First-principles data

1. anti-Ruddlesden-Popper Ba₄Sb₂O [No. 139]: r²SCAN+rVV10 calculated least direct gap with spin-orbit coupling 0.72 eV
2. LaI₂Cl [No. 63]: r²SCAN+rVV10 shifted to the HSE06 gap onset of direct absorption at 1 per μm 3.86 eV, calculated onset above band gap 0.30 eV, onset of direct absorption at 10 per μm 4.04 eV, direct absorption at 589 nm 0.00 per μm, efficiency of an ideal solar cell 0.5 μm thick by direct absorption 0.2 %
3. IrGd₆O₁₂ [No. 148]: r²SCAN bulk modulus 149 GPa
4. TaLiF₆ [No. 148]: r²SCAN electronic permittivity 2.13, ionic permittivity 3.98, refractive index 1.46, birefringence 0.002, reflectance below the gap 0.035, electronic polarisability 6.94 Å³ per formula unit
5. Cu₈Pt₂Rh [No. 12]: r²SCAN field gradient Vzz (Rh) -1.11 ×10²¹ V/m²
6. NiPb₂AsO₆ [No. 139]: PBE+U lattice constant a 5.558 Å, lattice constant c 7.846 Å
7. LiSeAsS [No. 8], +0.5% biaxial strain in the (100) plane: MN12-SX onset of strong absorption (10 per μm) 1.061 eV, reflectance at 589 nm 35.55 %, refractive index at 589 nm 2.784, extinction coefficient at 589 nm 1.721, refractive index at 193 nm 2.034, extinction coefficient at 193 nm 1.366
8. BiBa₂H [No. 129]: PET-OMat-S (machine-learned potential) formation energy -0.80 eV per atom
9. rutile MgF₂ [No. 136], -1% biaxial strain in the (001) plane: r²SCAN lattice constant a 4.559 Å, lattice constant c 3.055 Å, density 3.259 g/cm³, mean distance to the nearest neighbour 1.954 Å, shortest distance from Mg to its first shell of neighbours 1.954 Å, longest distance from Mg to its first shell of neighbours 1.986 Å; vs experimental value: unstrained MgF2 (sellaite, P42/mnm): density 3.148 g/cm³; unstrained MgF2 (tetragonal, P42/mnm): a = 4.621 Å
10. CuFeP [No. 129]: r²SCAN (remark: With all its spins parallel, the crystal lies 22 meV per spin above this order in r2SCAN, which is far less than in the model. So its spins don't follow the model, and none of these values can be relied on) Curie Weiss temperature -693 K
11. Al₂In₃PSb₄ [No. 160], tin at the antimony position (site 2 of 4), 1 in 16: r²SCAN substitution energy 0.86 eV
12. CaMn2Si4O12 [P1]: HSE06 sizes of the largest moments within atomic spheres (Mn) 3.35 μB